Simulation summary

## Li-Ni-Al compound LiNi2Al4 [R-3m]
r²SCAN results
density: 4.08 g/cm³
energy above competing phases: 25 meV/atom
cohesive energy: 4.10 eV/atom
states at Fermi level: 0.34 per eV per atom

## chalcopyrite ZnSnAs2
a calculation of effective masses (r2SCAN on HSE06's structure, without spin-orbit coupling) results
hole mass in the lightest direction: 0.38 mₑ
hole mass in the heaviest direction: 0.38 mₑ
holes' distance to the next band at their edge: 0.02 eV
electrons' least distance to the next band, among the states near their edge: 1.14 eV
holes' least distance to the next band, among the states near their edge: 0.00 eV
distance from the electrons' edge to the other spin's: 0.00 eV
lab value: hole mass 0.35 m_e

## beryllium-doped BAs containing 15 mol% BP, with a dopant concentration of 10^18.82 cm⁻³, grown at 900 °C and anion share 0.5
VASP (PBEsol) results
remark: in holes, at the solubility limit
log10 of the doping limit per cm³: 19.77

## LaCuSbF [P4/nmm]
r²SCAN results
energy of formation: -1.99 eV per atom